{"compound": "As4Ga3Li3O12", "space_group": "I-43d, no. 220", "method": "r²SCAN", "mean atomic volume [Å^3/atom]": 15.3}